Computed values

YNi2C2 (space group Pmc21) | r2SCAN meta-GGA | calculated bandgap energy: 0.00 eV
K2SnF6 (space group P-31m) | GGA-PBEsol | calculated bandgap energy: 5.48 eV